{"compound": "triclinic Ca3MgFe2(CO3)6", "space_group": "P-1, #2", "method": "r2SCAN+U", "remark": "without LO-TO splitting", "highest Γ-point phonon frequency [1/cm]": 1449}
{"compound": "ScVO2(SeO3)2", "space_group": "P21/c", "method": "r2SCAN meta-GGA", "remark": "without LO-TO splitting", "highest Γ-point phonon frequency [1/cm]": 964}
{"compound": "Mg4Pt2PdAu", "space_group": "R-3m", "method": "EAM (force field)", "remark": "without LO-TO splitting", "highest Γ-point phonon frequency [1/cm]": 302}
{"compound": "orthorhombic SnSSe", "space_group": "I212121, #24", "method": "DFT (PBEsol)", "remark": "without LO-TO splitting", "highest Γ-point phonon frequency [1/cm]": 326}
{"compound": "triclinic PdTi2S6", "space_group": "P-1, #2", "method": "r2SCAN+rVV10", "remark": "without LO-TO splitting", "highest Γ-point phonon frequency [1/cm]": 477}
{"compound": "triclinic Li2UMo2O10", "space_group": "P-1, #2", "method": "r2SCAN meta-GGA", "remark": "without LO-TO splitting", "highest Γ-point phonon frequency [1/cm]": 951}
{"compound": "rhombohedral Mg2AlGa3O8", "space_group": "R-3m, #166", "method": "HSE06 hybrid DFT", "remark": "without LO-TO splitting", "highest Γ-point phonon frequency [1/cm]": 723}
{"compound": "tetragonal MoNi2Ga", "space_group": "P4/mmm, #123", "method": "DFT (PBEsol)", "remark": "without LO-TO splitting", "highest Γ-point phonon frequency [1/cm]": 252}
{"compound": "hexagonal yttrium heptatantalate", "space_group": "P-6c2, #188", "system": "+1% biaxial strain in the (0001) plane", "method": "r2SCAN meta-GGA", "remark": "without LO-TO splitting", "highest Γ-point phonon frequency [1/cm]": 989}
{"compound": "orthorhombic TiIrCu", "space_group": "Cmcm, #63", "system": "at 7.5 GPa", "method": "r2SCAN meta-GGA", "remark": "without LO-TO splitting", "highest Γ-point phonon frequency [1/cm]": 309}
{"compound": "orthorhombic diruthenium trisilicide", "method": "r2SCAN meta-GGA", "remark": "without LO-TO splitting", "highest Γ-point phonon frequency [1/cm]": 513}
{"compound": "cubic CrAg3", "space_group": "Pm-3m, #221", "method": "PET-OMat-S (machine-learned potential)", "remark": "without LO-TO splitting", "highest Γ-point phonon frequency [1/cm]": 178}
{"compound": "monoclinic Ga2Al2PSb3", "space_group": "Cm, #8", "method": "DFT (PBEsol)", "remark": "without LO-TO splitting", "highest Γ-point phonon frequency [1/cm]": 359}
{"compound": "trigonal TiSi2S6", "space_group": "P-31m, #162", "method": "MACE-MPA-0 (machine-learned potential)", "remark": "without LO-TO splitting", "highest Γ-point phonon frequency [1/cm]": 308}
{"compound": "tetragonal Cd3BN3", "space_group": "P4/mmm, #123", "method": "r2SCAN meta-GGA", "remark": "without LO-TO splitting", "highest Γ-point phonon frequency [1/cm]": 1701}
{"compound": "orthorhombic K4SiGeP4", "space_group": "I222, #23", "system": "+2% uniaxial strain along [001]", "method": "DFT (PBEsol)", "remark": "without LO-TO splitting", "highest Γ-point phonon frequency [1/cm]": 443}